Computed values

| Compound | Symmetry | System | Functional | Result |
|---|---|---|---|---|
| hexagonal Ag2CaGa3 | No. 191 | - | r2SCAN+SOC | density of electronic states g(E) within roughly 0.2 eV on either side of the Fermi level 0.251 states/eV per atom |
| tetragonal Al3Co3CuRu | No. 99 | - | HSE06 | density of electronic states g(E) within roughly 0.2 eV on either side of the Fermi level 0.281 states/eV per atom; spin polarisation in the vicinity of the Fermi level -9.49 %; maximum local spin moment 2.174 Bohr magnetons |
| trigonal AsB3GaN3 | No. 156 | - | PBEsol | density of electronic states g(E) within roughly 0.2 eV on either side of the Fermi level 0.103 states/eV per atom; G_VRH 113.7 GPa; isotropic Young's modulus in the Voigt–Reuss–Hill (VRH) scheme 290.1 GPa; C11 331.8 GPa; C12 168.0 GPa; C13 95.83 GPa |
| ZrIr2Zn | P4/mmm | - | HSE06 | density of electronic states g(E) within roughly 0.2 eV on either side of the Fermi level 0.156 states/eV per atom; G_VRH 88.23 GPa; isotropic Young's modulus in the Voigt–Reuss–Hill (VRH) scheme 233.6 GPa; C11 303.5 GPa; C12 156.3 GPa; C13 193.4 GPa |
| L12 Pd3Ti | - | uniaxially strained by -1.2% along [111] | HSE12s | density of electronic states g(E) within roughly 0.2 eV on either side of the Fermi level 0.240 states/eV per atom; average electron speed at the Fermi level 5.561 10⁵ m/s |
| orthorhombic Ca2Ni2Zn | No. 71 | (100) surface plane, d_slab = 8.2 Å | r2SCAN+rVV10 | density of electronic states g(E) within roughly 0.2 eV on either side of the Fermi level 0.542 states/eV per atom |
| trigonal C2Ga2TiZr3 | No. 156 | constrained to the Zr3TiC2Sn2 lattice | HISS+SOC | density of electronic states g(E) within roughly 0.2 eV on either side of the Fermi level 0.240 states/eV per atom |
| monoclinic Au2CdSn | No. 6 | constrained to the MgAu2Sn lattice | r2SCAN | density of electronic states g(E) within roughly 0.2 eV on either side of the Fermi level 0.302 states/eV per atom; average electron speed at the Fermi level 9.721 10⁵ m/s; polarization-averaged intraband plasma energy 7.147 eV; ρ × λ (directional average) 11.18 10⁻¹⁶ Ω m² |